chalcopyrite zinc tin arsenide(101) slab, outermost layer a half-occupied layer of As, subsurface Zn | r²SCAN+rVV10 | vertical relaxation of surface arsenic (negative towards the centre of the slab) -0.17 Å
Co₂Ni₆Pt in C2/m, No. 12 | r2SCAN meta-GGA | DOS at EF with SOC 0.94 per eV per atom | spin-orbit-corrected cohesive energy E_coh 4.67 eV per atom
In₃Al₄P₄As₃ in R3m, No. 160, external pressure of 4.5 GPa | GGA-PBEsol | electron band mass 0.34 m₀
LiCrGe2O6 in P21/c | r²SCAN+rVV10 | c33 183 GPa | c44 63.4 GPa | c66 72.3 GPa